* triclinic C18H18GeSn in P-1: r2SCAN+rVV10 avg. Bader vol. (Sn) 21.4 Å3, avg. Bader vol. (Ge) 20.8 Å3, avg. Bader vol. (C) 11.9 Å3, avg. Bader vol. (H) 7.5 Å3
* tetragonal Zn4CuRh3 in I4/mmm: r2SCAN meta-GGA avg. Bader vol. (Rh) 16.4 Å3, avg. Bader vol. (Cu) 12.2 Å3, avg. Bader vol. (Zn) 10.8 Å3